SrCaCu2 in Fm-3m; PET-MAD-S 1.6 (machine-learned potential); min. optical phonon freq. at Γ (imag. as negative): 75.27 cm⁻¹
tetragonal Ni<sub>2</sub>AuSi in P4/mmm; HSE; min. optical phonon freq. at Γ (imag. as negative): -36.39 cm⁻¹